formula; symmetry; case; functional; formation energy of a surface O vacancy [eV]
La₁₂CuNi₅O₂₄; P-1; element: O, face: (1 0 0); r2SCAN+U; 3.23